Calculated properties

Compound & Space group & Functional & Result \\
\hline
CaAgF3 & Pnma & r²SCAN & rms displacement u$_{rms}$ of F along [100] at T = 298 K 0.158 Å; rms displacement u$_{rms}$ of F along [010] at T = 298 K 0.175 Å; rms thermal displacement of F atoms parallel to c at 298 K 0.160 Å \\
Rb3CuO2 & P21/c & r²SCAN & rms displacement u$_{rms}$ of Rb along [100] at T = 298 K 0.150 Å; rms displacement u$_{rms}$ of Rb along [010] at T = 298 K 0.159 Å; rms thermal displacement of Rb atoms parallel to c at 298 K 0.148 Å; rms displacement u$_{rms}$ of Cu along [100] at T = 298 K 0.130 Å; rms displacement u$_{rms}$ of Cu along [010] at T = 298 K 0.129 Å; rms thermal displacement of Cu atoms parallel to c at 298 K 0.126 Å \\
ZnAs2O4 & P21/c & r²SCAN+rVV10 & rms displacement u$_{rms}$ of Zn along [100] at T = 298 K 0.117 Å; rms displacement u$_{rms}$ of Zn along [010] at T = 298 K 0.107 Å; rms thermal displacement of Zn atoms parallel to c at 298 K 0.112 Å; rms displacement u$_{rms}$ of As along [100] at T = 298 K 0.101 Å; rms displacement u$_{rms}$ of As along [010] at T = 298 K 0.102 Å; rms thermal displacement of As atoms parallel to c at 298 K 0.106 Å \\
Ba$_7$Ga(BO$_3$)$_6$ & R$\bar{3}$ & r²SCAN & rms thermal displacement of O atoms parallel to c at 298 K 0.103 Å; √⟨u_⊥c²⟩ of O at 298 K 0.112 Å \\
ZnCrF6 & R-3 & r²SCAN+U & rms thermal displacement of Zn atoms parallel to c at 298 K 0.094 Å; √⟨u_⊥c²⟩ of Zn at 298 K 0.100 Å; rms thermal displacement of Cr atoms parallel to c at 298 K 0.079 Å; √⟨u_⊥c²⟩ of Cr at 298 K 0.086 Å; rms thermal displacement of F atoms parallel to c at 298 K 0.118 Å; √⟨u_⊥c²⟩ of F at 298 K 0.116 Å \\
Sr$_3$Fe$_2$O$_5$Br$_2$ & I4/mmm & r²SCAN+U+rVV10 & rms thermal displacement of Sr atoms parallel to c at 298 K 0.106 Å; √⟨u_⊥c²⟩ of Sr at 298 K 0.086 Å; rms thermal displacement of Fe atoms parallel to c at 298 K 0.077 Å; √⟨u_⊥c²⟩ of Fe at 298 K 0.068 Å; rms thermal displacement of O atoms parallel to c at 298 K 0.111 Å; √⟨u_⊥c²⟩ of O at 298 K 0.091 Å \\
Sn$_3$WO$_6$ & C2/c & r²SCAN+rVV10 & rms displacement u$_{rms}$ of Sn along [100] at T = 298 K 0.117 Å; rms displacement u$_{rms}$ of Sn along [010] at T = 298 K 0.116 Å; rms thermal displacement of Sn atoms parallel to c at 298 K 0.108 Å; rms displacement u$_{rms}$ of W along [100] at T = 298 K 0.087 Å; rms displacement u$_{rms}$ of W along [010] at T = 298 K 0.087 Å; rms thermal displacement of W atoms parallel to c at 298 K 0.087 Å \\
K$_2$Mn(SeO$_4$)$_2$·2H$_2$O & P$\bar{1}$ & r²SCAN+U & rms displacement u$_{rms}$ of K along [100] at T = 298 K 0.172 Å; rms displacement u$_{rms}$ of K along [010] at T = 298 K 0.131 Å; rms thermal displacement of K atoms parallel to c at 298 K 0.158 Å; rms displacement u$_{rms}$ of Mn along [100] at T = 298 K 0.103 Å; rms displacement u$_{rms}$ of Mn along [010] at T = 298 K 0.118 Å; rms thermal displacement of Mn atoms parallel to c at 298 K 0.118 Å \\
BiGaTeO$_6$ & P312 & r²SCAN & rms thermal displacement of O atoms parallel to c at 298 K 0.087 Å; √⟨u_⊥c²⟩ of O at 298 K 0.081 Å \\
La$_2$CoCrO$_6$ & R$\bar{3}$ & r²SCAN+U & rms thermal displacement of O atoms parallel to c at 298 K 0.090 Å; √⟨u_⊥c²⟩ of O at 298 K 0.080 Å \\
Ho(SeO$_3$)Cl & Pnma & r²SCAN & rms displacement u$_{rms}$ of Cl along [100] at T = 298 K 0.127 Å; rms displacement u$_{rms}$ of Cl along [010] at T = 298 K 0.183 Å; rms thermal displacement of Cl atoms parallel to c at 298 K 0.118 Å; rms displacement u$_{rms}$ of O along [100] at T = 298 K 0.135 Å; rms displacement u$_{rms}$ of O along [010] at T = 298 K 0.110 Å; rms thermal displacement of O atoms parallel to c at 298 K 0.124 Å \\
Sr$_3$Ga$_3$TaSi$_2$O$_{14}$ & P321 & r²SCAN & rms thermal displacement of Sr atoms parallel to c at 298 K 0.084 Å; √⟨u_⊥c²⟩ of Sr at 298 K 0.088 Å; rms thermal displacement of Ga atoms parallel to c at 298 K 0.070 Å; √⟨u_⊥c²⟩ of Ga at 298 K 0.075 Å; rms thermal displacement of Ta atoms parallel to c at 298 K 0.062 Å; √⟨u_⊥c²⟩ of Ta at 298 K 0.071 Å \\
BaYAgTe$_2$Se & Cmcm & r²SCAN+rVV10 & rms displacement u$_{rms}$ of Ag along [100] at T = 298 K 0.138 Å; rms displacement u$_{rms}$ of Ag along [010] at T = 298 K 0.129 Å; rms thermal displacement of Ag atoms parallel to c at 298 K 0.123 Å; rms displacement u$_{rms}$ of Ba along [100] at T = 298 K 0.100 Å; rms displacement u$_{rms}$ of Ba along [010] at T = 298 K 0.113 Å; rms thermal displacement of Ba atoms parallel to c at 298 K 0.112 Å \\
Sr$_2$ZnBiSb & Cmc2$_1$ & r²SCAN+rVV10 & rms displacement u$_{rms}$ of Sr along [100] at T = 298 K 0.110 Å; rms displacement u$_{rms}$ of Sr along [010] at T = 298 K 0.125 Å; rms thermal displacement of Sr atoms parallel to c at 298 K 0.155 Å; rms displacement u$_{rms}$ of Zn along [100] at T = 298 K 0.110 Å; rms displacement u$_{rms}$ of Zn along [010] at T = 298 K 0.136 Å; rms thermal displacement of Zn atoms parallel to c at 298 K 0.142 Å \\
CoTe6O13 & P-1 & r²SCAN+U & rms displacement u$_{rms}$ of O along [100] at T = 298 K 0.106 Å; rms displacement u$_{rms}$ of O along [010] at T = 298 K 0.106 Å; rms thermal displacement of O atoms parallel to c at 298 K 0.107 Å \\
SrCa$_2$O$_3$ & P$\bar{3}$m1 & r²SCAN & rms thermal displacement of Sr atoms parallel to c at 298 K 0.074 Å; √⟨u_⊥c²⟩ of Sr at 298 K 0.070 Å; rms thermal displacement of Ca atoms parallel to c at 298 K 0.072 Å; √⟨u_⊥c²⟩ of Ca at 298 K 0.074 Å; rms thermal displacement of O atoms parallel to c at 298 K 0.080 Å; √⟨u_⊥c²⟩ of O at 298 K 0.080 Å \\
BaCa2RhO5 & Immm & r²SCAN & rms displacement u$_{rms}$ of Ba along [100] at T = 298 K 0.088 Å; rms displacement u$_{rms}$ of Ba along [010] at T = 298 K 0.078 Å; rms thermal displacement of Ba atoms parallel to c at 298 K 0.087 Å; rms displacement u$_{rms}$ of Ca along [100] at T = 298 K 0.079 Å; rms displacement u$_{rms}$ of Ca along [010] at T = 298 K 0.074 Å; rms thermal displacement of Ca atoms parallel to c at 298 K 0.067 Å \\
LiZnPO4 & Pna21 & r²SCAN & rms displacement u$_{rms}$ of Li along [100] at T = 298 K 0.116 Å; rms displacement u$_{rms}$ of Li along [010] at T = 298 K 0.111 Å; rms thermal displacement of Li atoms parallel to c at 298 K 0.107 Å; rms displacement u$_{rms}$ of Zn along [100] at T = 298 K 0.096 Å; rms displacement u$_{rms}$ of Zn along [010] at T = 298 K 0.092 Å; rms thermal displacement of Zn atoms parallel to c at 298 K 0.088 Å \\
NaNiAsO$_4$ & R$\bar{3}$ & r²SCAN+U & rms thermal displacement of Na atoms parallel to c at 298 K 0.098 Å; √⟨u_⊥c²⟩ of Na at 298 K 0.272 Å; rms thermal displacement of Ni atoms parallel to c at 298 K 0.104 Å; √⟨u_⊥c²⟩ of Ni at 298 K 0.070 Å; rms thermal displacement of As atoms parallel to c at 298 K 0.073 Å; √⟨u_⊥c²⟩ of As at 298 K 0.077 Å \\
Ni$_2$MnPtO$_8$ & P2/m & r²SCAN+U & rms displacement u$_{rms}$ of Ni along [100] at T = 298 K 0.061 Å; rms displacement u$_{rms}$ of Ni along [010] at T = 298 K 0.051 Å; rms thermal displacement of Ni atoms parallel to c at 298 K 0.060 Å; rms displacement u$_{rms}$ of Mn along [100] at T = 298 K 0.065 Å; rms displacement u$_{rms}$ of Mn along [010] at T = 298 K 0.054 Å; rms thermal displacement of Mn atoms parallel to c at 298 K 0.069 Å \\
Li5NCl2 & R-3m & r²SCAN & rms thermal displacement of Li atoms parallel to c at 298 K 0.142 Å; √⟨u_⊥c²⟩ of Li at 298 K 0.133 Å; rms thermal displacement of N atoms parallel to c at 298 K 0.096 Å; √⟨u_⊥c²⟩ of N at 298 K 0.087 Å; rms thermal displacement of Cl atoms parallel to c at 298 K 0.121 Å; √⟨u_⊥c²⟩ of Cl at 298 K 0.111 Å \\
ZnFeCrO$_4$ & Imma & r²SCAN+U & rms displacement u$_{rms}$ of Zn along [100] at T = 298 K 0.073 Å; rms displacement u$_{rms}$ of Zn along [010] at T = 298 K 0.071 Å; rms thermal displacement of Zn atoms parallel to c at 298 K 0.072 Å; rms displacement u$_{rms}$ of Fe along [100] at T = 298 K 0.062 Å; rms displacement u$_{rms}$ of Fe along [010] at T = 298 K 0.071 Å; rms thermal displacement of Fe atoms parallel to c at 298 K 0.067 Å \\
LiMnF4 & P21/c & r²SCAN+U & rms displacement u$_{rms}$ of Li along [100] at T = 298 K 0.128 Å; rms displacement u$_{rms}$ of Li along [010] at T = 298 K 0.144 Å; rms thermal displacement of Li atoms parallel to c at 298 K 0.143 Å; rms displacement u$_{rms}$ of Mn along [100] at T = 298 K 0.085 Å; rms displacement u$_{rms}$ of Mn along [010] at T = 298 K 0.080 Å; rms thermal displacement of Mn atoms parallel to c at 298 K 0.078 Å \\
ordered K$_{0.5}$Na$_{0.5}$VO$_3$ & C2/c & r²SCAN & rms displacement u$_{rms}$ of V along [100] at T = 298 K 0.101 Å; rms thermal displacement of V atoms parallel to c at 298 K 0.087 Å; rms displacement u$_{rms}$ of O along [100] at T = 298 K 0.134 Å; rms displacement u$_{rms}$ of O along [010] at T = 298 K 0.145 Å; rms thermal displacement of O atoms parallel to c at 298 K 0.123 Å \\
CaFe$_2$O$_4$ & Cmcm & r²SCAN+U & rms displacement u$_{rms}$ of Ca along [100] at T = 298 K 0.062 Å; rms displacement u$_{rms}$ of Ca along [010] at T = 298 K 0.075 Å; rms thermal displacement of Ca atoms parallel to c at 298 K 0.084 Å; rms displacement u$_{rms}$ of Fe along [100] at T = 298 K 0.075 Å; rms displacement u$_{rms}$ of Fe along [010] at T = 298 K 0.067 Å; rms thermal displacement of Fe atoms parallel to c at 298 K 0.064 Å \\
BaPdV$_2$O$_8$ & P$\bar{3}$ & r²SCAN & rms thermal displacement of O atoms parallel to c at 298 K 0.111 Å; √⟨u_⊥c²⟩ of O at 298 K 0.102 Å \\
PdSeO4 & C2/c & r²SCAN & rms displacement u$_{rms}$ of O along [100] at T = 298 K 0.119 Å; rms displacement u$_{rms}$ of O along [010] at T = 298 K 0.166 Å; rms thermal displacement of O atoms parallel to c at 298 K 0.116 Å \\
BaInAlF$_6$ & P3m1 & r²SCAN & rms thermal displacement of F atoms parallel to c at 298 K 0.145 Å; √⟨u_⊥c²⟩ of F at 298 K 0.129 Å \\
SrLaFeSnO$_6$ & Pc & r²SCAN+U & rms displacement u$_{rms}$ of Sr along [100] at T = 298 K 0.078 Å; rms displacement u$_{rms}$ of Sr along [010] at T = 298 K 0.082 Å; rms thermal displacement of Sr atoms parallel to c at 298 K 0.079 Å; rms displacement u$_{rms}$ of La along [100] at T = 298 K 0.073 Å; rms displacement u$_{rms}$ of La along [010] at T = 298 K 0.077 Å; rms thermal displacement of La atoms parallel to c at 298 K 0.074 Å \\
BaBiSbO6 & P-31c & r²SCAN & rms thermal displacement of Ba atoms parallel to c at 298 K 0.083 Å; √⟨u_⊥c²⟩ of Ba at 298 K 0.108 Å; rms thermal displacement of Bi atoms parallel to c at 298 K 0.091 Å; √⟨u_⊥c²⟩ of Bi at 298 K 0.070 Å; rms thermal displacement of Sb atoms parallel to c at 298 K 0.090 Å; √⟨u_⊥c²⟩ of Sb at 298 K 0.070 Å \\
Rb2MoO3(SeO3) & Pnma & r²SCAN & rms displacement u$_{rms}$ of Se along [100] at T = 298 K 0.115 Å; rms displacement u$_{rms}$ of Se along [010] at T = 298 K 0.161 Å; rms thermal displacement of Se atoms parallel to c at 298 K 0.109 Å; rms displacement u$_{rms}$ of O along [100] at T = 298 K 0.131 Å; rms displacement u$_{rms}$ of O along [010] at T = 298 K 0.151 Å; rms thermal displacement of O atoms parallel to c at 298 K 0.140 Å \\
Ca2FeNbO6 & P21/c & r²SCAN+U & rms displacement u$_{rms}$ of Nb along [100] at T = 298 K 0.057 Å; rms displacement u$_{rms}$ of Nb along [010] at T = 298 K 0.057 Å; rms thermal displacement of Nb atoms parallel to c at 298 K 0.057 Å; rms displacement u$_{rms}$ of O along [100] at T = 298 K 0.079 Å; rms displacement u$_{rms}$ of O along [010] at T = 298 K 0.079 Å; rms thermal displacement of O atoms parallel to c at 298 K 0.080 Å \\